Simulation summary

| formula | symmetry | theory | mean distance from the Lu site to its 7 nearest neighbours [Å] |
|---|---|---|---|
| Lu1 O3 Y1 | P21/m, #11 | r2SCAN | 2.331 |